Calculated properties

Q: What does r²SCAN give for Nb2Ni12P7 [P-6]?
A: The formation energy from the elements is -0.65 eV per atom.